Simulation summary

r²SCAN+rVV10 predicts that FrRb2Ag3As2 [#166] has a distance to the next valence band of 0.00 eV.